LaNi2N4 in I41/a was studied in DFT (r2SCAN), where its cell volume equals 324.1 Å³ and its number of formula units Z equals 4.